{"compound": "C₆H₁₀O₅", "space_group": "P2₁", "method": "r2SCAN+rVV10", "ΔHf [eV per atom]": -0.56}
{"compound": "Mg₂PdSr", "space_group": "Cmcm", "method": "r²SCAN", "ΔHf [eV per atom]": -0.45}